Simulation summary

At the AM05 level, TlI [Fm-3m] shows a volume of the conventional unit cell (Z = 4) of 342.8 Å³.

According to r2SCAN, tetragonal VPt [P4/mmm, no. 123] has a volume of the conventional unit cell (Z = 1) of 28.08 Å³.

According to r2SCAN, monoclinic CaVO₃(OH) [Cm, no. 8] has a conventional cell volume of 157.8 Å³ and a number of formula units Z of 2.

According to r2SCAN, orthorhombic Ti₃SnO [Cmcm, no. 63] has a volume of the unit cell (Z = 4) of 297.6 Å³ and a volume per atom of 14.88 Å³.

According to PBEsol+SOC, hexagonal SrPtAs [P6̄m2, no. 187] has a unit-cell volume of 69.20 Å³ and a number of formula units Z of 1.

According to HSEsol, monoclinic SbAs₃O₉ [P2₁/c, no. 14] has a volume of the unit cell (Z = 4) of 891.8 Å³.

At the OFR2 level, hexagonal NbIr₂ [P6/mmm, no. 191] shows a volume of the conventional unit cell of 46.17 Å³ and a number of formula units Z of 1.

According to LDA, BaZn [R-3m] has a unit-cell volume (hexagonal axes, 6 atoms) of 180.6 Å³.

At the CHGNet 0.3.0 (machine-learned potential) level, double perovskite Ba₂MoNiO₆ (remark: not the ground state) shows a volume of the unit cell of 549.8 Å³ and a number of formula units Z of 4.

According to PBEsol, tetragonal Au₂ZnSiTe₄ [I4̄2m, no. 121] has a unit cell volume (16 atoms) of 460.5 Å³ and a volume per atom of 28.78 Å³.

At the MACE-MPA-0 (machine-learned potential) level, rhombohedral YFO [R3̄c, no. 167] shows a unit-cell volume (hexagonal axes, 30 atoms) of 354.7 Å³.

At the PBEsol level, cubic LiYPdGe [F4̄3m, no. 216] shows a volume of the conventional unit cell of 267.0 Å³ and a number of formula units Z of 4.

According to PBEsol, RhCo5Ni4 [P3m1] has a unit-cell volume of 108.1 Å³ and a number of atoms in the cell of 10.

According to r²SCAN+rVV10, rhombohedral Be₅Se₄S [R3m, no. 160] has a cell volume V (hexagonal axes) of 1980 Å³ and a number of formula units Z of 12.

At the r2SCAN level, tetragonal CaPd₂GaGe [P4/nmm, no. 129] shows a unit-cell volume of 186.6 Å³, a number of atoms in the cell of 10 and a volume per atom of 18.66 Å³.

At the PBEsol level, tetragonal BaMgAu [P4/nmm, no. 129] shows a conventional cell volume (6 atoms) of 172.6 Å³ and a volume per atom of 28.77 Å³.

According to r²SCAN+D4, monoclinic P₄O₃S₆ [P2₁/m, no. 11] has a cell volume (26 atoms) of 553.3 Å³ and a volume per atom of 21.28 Å³.

According to r2SCAN, tetragonal ZrCuGe₂ [P4/nmm, no. 129] has a volume of the unit cell (Z = 2) of 132.0 Å³ and a volume per atom of 16.50 Å³.

According to r2SCAN, trigonal Pd₄Al₉O₁₆ [P3̄m1, no. 164] has a volume of the unit cell of 286.5 Å³ and a number of formula units Z of 1.

According to SevenNet-l3i5 (machine-learned potential), ScZr5N6 [C2/m] has a volume of the conventional unit cell (Z = 2) of 291.6 Å³.

At the PBEsol level, rhombohedral Ti₂Ge₃C₅ [R3m, no. 160] shows a unit cell volume (hexagonal axes, Z = 3) of 368.6 Å³ and a volume per atom of 12.29 Å³.

According to PBEsol, tetragonal Ca₃ZrHf₂O₉ [P4/mmm, no. 123] has a unit cell volume of 204.0 Å³ and a number of formula units Z of 1.

According to optB86b-vdW, YCu2 [Imma] has a cell volume (12 atoms) of 210.6 Å³.

At the HSE06+D3(BJ) level, C4H6N4O4 [R-3] shows a cell volume V (hexagonal axes, 324 atoms) of 3014 Å³.